When HfPdZn4 (P6/mmm) is calculated with r2SCAN meta-GGA, the shear modulus is 58.0 GPa, the E is 152 GPa, the Poisson's ratio ν is 0.31, the density is 9.97 g/cm³, the K is 130 GPa and the universal anisotropy index A^U is 0.29.

We ran HSE06 hybrid DFT on UCuRbS$_4$ (P$\bar{1}$, #2) and found that its calculated E$_g$ is 1.44 eV.

We ran r2SCAN meta-GGA on the (110) surface plane of ZnRh$_3$Mg$_2$ (Cmmm, #65) (top layer a half layer of Rh, then Mg, Rh and Zn) and found that its specific surface energy is 1.89 J/m2.

When Zn$_5$AuPd$_4$ (P4/mmm, #123) is calculated with r2SCAN meta-GGA, the unscreened intraband plasma energy is 6.99 eV, the lowest unscreened intraband plasma energy over electric-field directions is 6.39 eV, the localized surface plasmon resonance quality factor −ε$_1$/ε$_2$ at 633 nm is 1.3, the solar absorptance of an opaque sample is 27 %, the visible transmittance T$_{vis}$ at a film thickness of 10 nm is 45 % and the spectral width of the indefinite-permittivity range is 0.00 eV.

When P substituting for As in a sheet of GeAsSe (1 in 12) is calculated with HISS, the E$_{vac}$ − E$_{CBM}$ is 3.84 eV.

When Cr$_6$MgGe$_6$ (Amm2, #38) is calculated with r2SCAN meta-GGA, the chromium 3d density of states at the Fermi energy per eV per chromium atom is 0.35, the germanium 4s density of states at the Fermi energy per eV per germanium atom is 0.023 and the germanium 4p density of states at the Fermi energy per eV per germanium atom is 0.14.

We ran DD-RSH-CAM on the point defect Li_Ca in ordered Ba0.5Ca0.5O (No. 62) (remark: further charges may be stable) and found that its (+1/0) defect level above the top of the valence band is 1.31 eV, its donor ionization energy (+1/0) is 4.35 eV, its acceptor ionization energy (0/-1) is 1.79 eV and its (0/-1) defect level below the bottom of the conduction band is 3.88 eV.

When AlCu$_4$La (Cmmm, #65) is calculated with r2SCAN meta-GGA, the magnitude of the Al quadrupole coupling constant is 1.91 MHz and the highest ν$_{NQR}$(Al) is 0.569 MHz.